AgCuNiTa (No. 119) was studied in DFT-r2SCAN, where its calculated density equals 12.07 g/cm³, its mean NN distance equals 2.695 Å, its unit cell dimension a equals 3.898 Å, its unit cell dimension c equals 7.444 Å and its mean distance between the silver site and the 12 closest atoms equals 2.715 Å. Within DFT-r2SCAN, Ag2CoCu3Sn6 (No. 156) is found to have a calculated density of 8.278 g/cm³, a mean NN distance of 2.620 Å, a unit cell dimension a of 4.136 Å, a unit cell dimension c of 15.95 Å and a mean distance between the silver site and the 8 closest atoms of 2.843 Å. amorphous Si87La13 oxynitride with 27% N was studied in a learned potential, where its mass density (ρ) equals 3.104 g/cm³, its atomic density equals 73.452 atoms/nm³ and its average cation CN equals 4.362. InNi3S2Sn (No. 166) was studied in DFT-r2SCAN, where its calculated density equals 6.93 g/cm³, its energy above the convex hull of competing phases equals 26 meV/atom, its crystal binding energy relative to isolated atoms equals 4.07 eV atom⁻¹ and its N(E_F) equals 0.61 per eV per atom. Within r2SCAN+rVV10, amorphous As37Se63 (remark: a learned potential made the glass) is found to have a mass density (ρ) of 4.37 g/cm³. In2O9Sc4 (No. 165) was studied in DFT-r2SCAN, where its calculated density equals 5.09 g/cm³, its energy above the convex hull of competing phases equals 45 meV/atom and its crystal binding energy relative to isolated atoms equals 6.23 eV atom⁻¹. BaMg5Zn2 (No. 71) was studied in DFT-r2SCAN, where its calculated density equals 3.25 g/cm³, its energy above the convex hull of competing phases equals 4 meV/atom, its crystal binding energy relative to isolated atoms equals 1.82 eV atom⁻¹ and its N(E_F) equals 0.48 per eV per atom. Within DFT-r2SCAN, B6Mn23 (No. 225) is found to have a calculated density of 6.76 g/cm³, an energy above the convex hull of competing phases of 41 meV/atom, a crystal binding energy relative to isolated atoms of 3.99 eV atom⁻¹ and a N(E_F) of 0.57 per eV per atom. InLaLu2 (No. 123) was studied in DFT-PBEsol, where its calculated density equals 9.082 g/cm³, its mean NN distance equals 3.258 Å, its unit cell dimension a equals 3.513 Å, its unit cell dimension c equals 8.941 Å and its mean distance between the lutetium site and the 13 closest atoms equals 3.445 Å. Within DFT-r2SCAN, CoNiRe6 (No. 187) is found to have a calculated density of 18.66 g/cm³, a mean NN distance of 2.609 Å, a unit cell dimension a of 2.724 Å, a unit cell dimension c of 17.11 Å and a mean distance between the rhenium site and the 12 closest atoms of 2.702 Å. As2CeDyO2Zn2 (No. 99) was studied in DFT-r2SCAN (remark: 4f levels left out), where its calculated density equals 7.19 g/cm³ and its net magnetic moment excluding Dy 4f moments equals 1 μB per formula unit. ordered Si0.75Ge0.25C (No. 8) was studied in DFT-HSE06, where its calculated density equals 3.990 g/cm³, its mean NN distance equals 1.890 Å, its unit cell dimension a equals 21.08 Å, its lattice parameter b equals 3.109 Å, its unit cell dimension c equals 5.385 Å and its conventional unit cell angle β equals 104.8 °. NiPt5As (P4/mmm) was studied in DFT-r2SCAN, where its calculated density equals 16.9 g/cm³. Pb2FeRuO6 (C2/m) was studied in DFT-r2SCAN, where its calculated density equals 9.02 g/cm³, its energy above the convex hull of competing phases equals 48 meV/atom and its crystal binding energy relative to isolated atoms equals 4.67 eV atom⁻¹. Within r2SCAN+rVV10, GeSe3 (No. 9) is found to have a calculated density of 4.71 g/cm³ and a crystal binding energy relative to isolated atoms of 3.24 eV atom⁻¹. Experimentally, GeSe3 (amorphous) has a density of 4.355 g/cm³ (293 K). inverse spinel copper(II) ferrite (No. 74) was studied in r2SCAN+U, where its calculated density equals 5.35 g/cm³ and its energy above the convex hull of competing phases equals 24 meV/atom. Experiment gives CuFe2O4 (tetragonal spinel, I41/amd) a density of 5.35 g/cm³ (X-ray density). Within r2SCAN+U, Fe5O8Si (No. 14) is found to have a calculated density of 4.89 g/cm³ and an energy above the convex hull of competing phases of 19 meV/atom. ordered Si0.5Ge0.5 (No. 119) was studied in DFT-r2SCAN, where its calculated density equals 4.946 g/cm³, its mean NN distance equals 2.561 Å, its unit cell dimension a equals 4.929 Å, its unit cell dimension c equals 2.783 Å and its mean distance between the germanium site and the 6 closest atoms equals 2.635 Å. Co5Pt (No. 38) was studied in DFT-r2SCAN, where its calculated density equals 11.7 g/cm³. BaGe2NiPd (No. 119) was studied in revTPSS, where its calculated density equals 7.23 g/cm³ and its N(E_F) equals 0.68 per eV per atom. Cu2Y (No. 74) was studied in DFT-PBEsol, where its calculated density equals 6.98 g/cm³, its energy above the convex hull of competing phases equals -19 meV/atom and its N(E_F) equals 0.58 per eV per atom. Within DFT-r2SCAN, CoNi4PdPt2Si4 (No. 38) is found to have a calculated density of 10.23 g/cm³ and a mean NN distance of 2.291 Å. Within r2SCAN+rVV10, glassy Ge0.27Te0.28Se0.45 (remark: a learned potential made the glass) is found to have a mass density (ρ) of 4.63 g/cm³. glassy Hf0.83Al0.17O1.915 was studied in r2SCAN+rVV10 (remark: a learned potential made the glass), where its mass density (ρ) equals 8.75 g/cm³. Within r2SCAN+rVV10, 66Ta<sub>2</sub>O<sub>5</sub>–21Y<sub>2</sub>O<sub>3</sub>–13Al<sub>2</sub>O<sub>3</sub> glass (mol%) (remark: a learned potential made the glass) is found to have a mass density (ρ) of 6.965 g/cm³, a Young modulus of 98.524 GPa, a mean coordination of the cations of 5.865, an average distance between bonded atoms of 2.044 Å and a ΔE_f of -3.223 eV atom⁻¹. Ag4Cd7La (No. 82) was studied in DFT-r2SCAN, where its calculated density equals 8.83 g/cm³, its energy above the convex hull of competing phases equals 13 meV/atom, its crystal binding energy relative to isolated atoms equals 2.09 eV atom⁻¹ and its N(E_F) equals 0.48 per eV per atom. Within r2SCAN+rVV10, amorphous Si61Zr21Ge18 oxide (remark: a learned potential made the glass) is found to have a mass density (ρ) of 3.088 g/cm³, a Young modulus of 62.687 GPa, a mean coordination of the cations of 4.230, an average distance between bonded atoms of 1.739 Å and a ΔE_f of -2.850 eV atom⁻¹. Within r2SCAN+rVV10, glassy Zr0.56Zn0.35Al0.09O1.605 (remark: a learned potential made the glass) is found to have a mass density (ρ) of 5.334 g/cm³, a Young modulus of 124.854 GPa, a mean coordination of the cations of 5.522, an average distance between bonded atoms of 2.065 Å and a ΔE_f of -3.046 eV atom⁻¹. Within DFT-r2SCAN, calcium telluride (No. 194) is found to have a calculated density of 4.26 g/cm³, an energy above the convex hull of competing phases of 20 meV/atom and a crystal binding energy relative to isolated atoms of 4.08 eV atom⁻¹. Experimentally, CaTe (B1, Fm-3m) has a density of 4.33 g/cm³. Experimentally, CaTe (Fm-3m) has a cohesive energy of 662 kJ/mol, or 3.43 eV per atom (heats of formation). Ca2Ga3PtZn4 (No. 115) was studied in DFT-r2SCAN, where its calculated density equals 6.63 g/cm³. O9Ta2Ti2 (No. 12) was studied in DFT-r2SCAN, where its calculated density equals 5.41 g/cm³ and its crystal binding energy relative to isolated atoms equals 7.08 eV atom⁻¹. ordered MnGe0.25Si0.75 (No. 4) was studied in DFT-r2SCAN, where its calculated density equals 6.40 g/cm³, its energy above the convex hull of competing phases equals 67 meV/atom, its crystal binding energy relative to isolated atoms equals 4.10 eV atom⁻¹ and its N(E_F) equals 0.29 per eV per atom.